Computed values

When a (110) slab of ordered MgZr0.5Ti0.5 (P4mm, tetragonal) (4.2 Å thick film) is calculated with PBEsol+DMFT, the electronic heat capacity coefficient γ is 6.004 mJ/(mol K²).
We ran PBEsol+DMFT on Cu2VZrGe4 (P4mm, tetragonal) and found that its electronic heat capacity coefficient γ is 6.192 mJ/(mol K²).
When SnNbHfS6 (Cm, monoclinic) is calculated with PBEsol+DMFT, the electronic heat capacity coefficient γ is 6.345 mJ/(mol K²).
When Ca3Co(CN)3 (P63/m) is calculated with DFT-r2SCAN, the isochoric heat capacity (50 K) is 35 J/(mol K), the isochoric heat capacity (100 K) is 89 J/(mol K), the isochoric heat capacity (200 K) is 149 J/(mol K), the isochoric heat capacity (298 K) is 180 J/(mol K), the isochoric heat capacity (600 K) is 218 J/(mol K) and the isochoric heat capacity (1000 K) is 235 J/(mol K).
We ran DFT-r2SCAN on La4Rh7Sb6 (Im-3m) and found that its energy above hull is 32 meV/atom, its cohesive energy is 4.99 eV/atom, its states at Fermi level is 0.58 per eV per atom, its unenhanced Sommerfeld coefficient is 23.3 mJ/(mol K²), its density is 9.16 g/cm³ and its formation energy with spin-orbit coupling is -0.920 eV/atom.
We ran DFT-r2SCAN on Ba6IrCu (R-3) and found that its energy above hull is 50 meV/atom, its cohesive energy is 3.01 eV/atom, its states at Fermi level is 0.82 per eV per atom, its unenhanced Sommerfeld coefficient is 15.44 mJ/(mol K²), its density is 4.45 g/cm³ and its formation energy with spin-orbit coupling is -0.095 eV/atom.
We ran DFT-r2SCAN on Bi4Ti3Y (Fmmm, orthorhombic) and found that its energy above hull is 0.0 meV/atom, its cohesive energy is 3.89 eV/atom, its states at Fermi level is 0.37 per eV per atom, its unenhanced Sommerfeld coefficient is 7.04 mJ/(mol K²), its density is 9.40 g/cm³ and its formation energy with spin-orbit coupling is -0.436 eV/atom.
When orthorhombic NiGe (Pnma, orthorhombic) is calculated with DFT-r2SCAN, the energy above hull is 0.0 meV/atom, the cohesive energy is 4.53 eV/atom, the states at Fermi level is 0.28 per eV per atom, the unenhanced Sommerfeld coefficient is 1.34 mJ/(mol K²) and the density is 8.21 g/cm³.
We ran PBEsol+DMFT on a (010) film of HfCo6Zn5 (about 12 Å thick ({110} on the underlying cubic axes), with Hg for the outermost Zn) and found that its electronic heat capacity coefficient γ is 93.04 mJ/(mol K²).
We ran DFT-r2SCAN on Rh3Pt4Cu2 (C2/m) and found that its energy above hull is 46 meV/atom, its cohesive energy is 5.26 eV/atom, its states at Fermi level is 1.15 per eV per atom, its unenhanced Sommerfeld coefficient is 24.39 mJ/(mol K²), its density is 16.01 g/cm³ and its formation energy with spin-orbit coupling is -0.061 eV/atom.
When Al3Ni2V (P4/mmm, tetragonal) is calculated with DFT-r2SCAN, the energy above hull is 22 meV/atom, the cohesive energy is 4.67 eV/atom, the states at Fermi level is 0.33 per eV per atom, the unenhanced Sommerfeld coefficient is 4.68 mJ/(mol K²) and the density is 5.43 g/cm³.
We ran DFT-r2SCAN on PtNiCo2 (Pmma, orthorhombic) and found that its energy above hull is 44 meV/atom, its cohesive energy is 5.02 eV/atom, its states at Fermi level is 0.75 per eV per atom, its unenhanced Sommerfeld coefficient is 7.04 mJ/(mol K²), its density is 12.88 g/cm³ and its formation energy with spin-orbit coupling is -0.069 eV/atom.